Computed values

[r2SCAN+U] MnBa2PoO6 [Fm-3m]: O 2p electron count per atom (filled states) = 5.1, occupied O 2p band center relative to the valence band maximum = -2.76 eV
[DFT-r2SCAN] Yb6RuO12 [R-3]: O 2p electron count per atom (filled states) = 4.9, band center ε_2p − E_F of occupied O states = -2.50 eV
[DFT-r2SCAN] SnZnCe [P6_3/mmc]: Ce 5d electron count per atom (filled states) = 2.3, band center ε_5d − E_F of occupied Ce states = -2.25 eV, Ce 4f electron count per atom (filled states) = 1.2, band center ε_4f − E_F of occupied Ce states = -0.46 eV, Zn 3d electron count per atom (filled states) = 9.9, band center ε_3d − E_F of occupied Zn states = -7.61 eV
[DFT-r2SCAN] Zr3Ti3NiSb2 [P-62m]: Zr 4d electron count per atom (filled states) = 3.3, band center ε_4d − E_F of occupied Zr states = -1.89 eV, Ti 3d electron count per atom (filled states) = 2.9, band center ε_3d − E_F of occupied Ti states = -1.38 eV, Ni 3d electron count per atom (filled states) = 8.7, band center ε_3d − E_F of occupied Ni states = -2.56 eV
[r2SCAN+rVV10] AuZnTe2 [I-42d]: Te 5p electron count per atom (filled states) = 4.7, band center ε_5p − E_F of occupied Te states = -2.85 eV
[DFT-r2SCAN] SnGa3Ti12 [Pmmm]: Sn 5s electron count per atom (filled states) = 1.3, band center ε_5s − E_F of occupied Sn states = -8.49 eV, Sn 5p electron count per atom (filled states) = 3.3, band center ε_5p − E_F of occupied Sn states = -3.22 eV
[r2SCAN+rVV10] (benzene)tricarbonylchromium [P2_1/m]: Cr 3d electron count per atom (filled states) = 5.3, occupied Cr 3d band center relative to the valence band maximum = -1.30 eV, H 1s electron count per atom (filled states) = 0.7, occupied H 1s band center relative to the valence band maximum = -6.65 eV, C 2p electron count per atom (filled states) = 2.7, occupied C 2p band center relative to the valence band maximum = -5.52 eV
[DFT-r2SCAN] Ga2V4C [Fd-3m]: C 2p electron count per atom (filled states) = 3.3, band center ε_2p − E_F of occupied C states = -3.89 eV
[DFT-r2SCAN] GaZrY [I4/mmm]: Y 4d electron count per atom (filled states) = 1.9, band center ε_4d − E_F of occupied Y states = -1.50 eV, Zr 4d electron count per atom (filled states) = 3.1, band center ε_4d − E_F of occupied Zr states = -1.39 eV, Ga 4s electron count per atom (filled states) = 1.2, band center ε_4s − E_F of occupied Ga states = -6.31 eV
[r2SCAN+rVV10] C16H13ClN2S [P-1]: C 2p electron count per atom (filled states) = 2.8, occupied C 2p band center relative to the valence band maximum = -5.15 eV, H 1s electron count per atom (filled states) = 0.7, occupied H 1s band center relative to the valence band maximum = -5.52 eV, N 2p electron count per atom (filled states) = 3.4, occupied N 2p band center relative to the valence band maximum = -3.79 eV
[DFT-r2SCAN] Na2B2Se7 [C2/c]: B 2p electron count per atom (filled states) = 2.4, Se 4p electron count per atom (filled states) = 4.3, occupied Se 4p band center relative to the valence band maximum = -2.66 eV
[DFT-r2SCAN] Ag4SF2 [P2/m]: Ag 4d electron count per atom (filled states) = 9.8, band center ε_4d − E_F of occupied Ag states = -3.69 eV, S 3p electron count per atom (filled states) = 4.8, band center ε_3p − E_F of occupied S states = -3.65 eV, F 2p electron count per atom (filled states) = 5.7, band center ε_2p − E_F of occupied F states = -4.74 eV
[DFT-r2SCAN] Al10Mg2La [Fmmm]: La 5d electron count per atom (filled states) = 2.4, band center ε_5d − E_F of occupied La states = -2.52 eV, La 4f electron count per atom (filled states) = 0.2, band center ε_4f − E_F of occupied La states = -1.03 eV, Al 3p electron count per atom (filled states) = 2.2, band center ε_3p − E_F of occupied Al states = -3.84 eV
[r2SCAN+rVV10] SnH6C2OSF2 [P-1]: Sn 5s electron count per atom (filled states) = 1.7, occupied Sn 5s band center relative to the valence band maximum = -3.19 eV, Sn 5p electron count per atom (filled states) = 1.0, occupied Sn 5p band center relative to the valence band maximum = -2.88 eV, H 1s electron count per atom (filled states) = 0.6, occupied H 1s band center relative to the valence band maximum = -5.38 eV
[DFT-r2SCAN] Sn3GaRh2Ca2 [Cm]: Sn 5s electron count per atom (filled states) = 1.4, band center ε_5s − E_F of occupied Sn states = -7.65 eV, Sn 5p electron count per atom (filled states) = 2.9, band center ε_5p − E_F of occupied Sn states = -3.01 eV
[DFT-r2SCAN] Sr3Ag4Zn4 [Immm]: Ag 4d electron count per atom (filled states) = 9.9, band center ε_4d − E_F of occupied Ag states = -5.06 eV, Zn 3d electron count per atom (filled states) = 10, band center ε_3d − E_F of occupied Zn states = -7.48 eV